Calculated properties

compound; space group; method; result
Hf1 N1 Ti3; Pm; r²SCAN; cell volume V (Z = 1) 77.65 Å³
SrAl2ZrO6; P4/mmm; GGA-PBEsol; cell volume V (10 atoms) 99.64 Å³
Cl1 F2 Li6 N1; C2/m; r²SCAN; "cell volume V 255.0 Å³; number of formula units Z 2"
Ca1 O5 Si1 Ti1; C2/c; revPBE+D3; "cell volume V 368.6 Å³; number of formula units Z 4"
Ni1 P1 V1; F-43m; GGA-PBE; cell volume V (12 atoms) 162.5 Å³
VSnO4; I41md; vdW-DF-cx; "cell volume V 269.4 Å³; number of atoms in the cell 24; volume per atom 11.22 Å³"
corundum-type Mg4Ta2O9; P-3c1; r2SCAN+rVV10; cell volume V (Z = 2) 320.4 Å³
NiSi; Fm-3m; GFN1-xTB (tight binding); "cell volume V (8 atoms) 116.0 Å³; volume per atom 14.50 Å³"
Ga1 Rh6 Sn4 Zn1; P6/mmm; GGA-PBEsol; cell volume V (Z = 1) 221.8 Å³
Ge1 Nb3 O6; P6322; GGA-PBEsol; "cell volume V (20 atoms) 259.7 Å³; volume per atom 12.98 Å³"
O2 Si1; I-42d; r²SCAN; "cell volume V 400.0 Å³; number of formula units Z 12"
Bi1 Sb1 Se2 Te1; R3m; revPBE+D3(BJ); cell volume V (hexagonal axes, Z = 3) 421.0 Å³
double perovskite Cs2BiInCl6; -; r2SCAN+rVV10; cell volume V (Z = 4) 1402 Å³
As1 Ba1 I1 O2; Cmcm; r2SCAN+rVV10; "cell volume V (20 atoms) 464.6 Å³; volume per atom 23.23 Å³"
As1 Na2 P1 Re2; P4mm; GGA-PBE; "cell volume V 113.3 Å³; number of formula units Z 1"
Al3 In1 P2 Sb2; R3m; PET-OMat-S (machine-learned potential); "cell volume V (hexagonal axes) 641.2 Å³; number of formula units Z 3"